a learned potential, quasi-harmonic to first order, at constant pressure, on a structure that the potential relaxed and DFT didn't run on LiTi3N4 (space group Cmmm, orthorhombic) finished: Cp at room temperature (MLIP) = 144.8 J/(mol K)
a learned potential, quasi-harmonic to first order, at constant pressure, on a structure that the potential relaxed and DFT didn't run on Re2Os2Al3 (space group I4/mmm, tetragonal) finished: Cp at room temperature (MLIP) = 157.5 J/(mol K)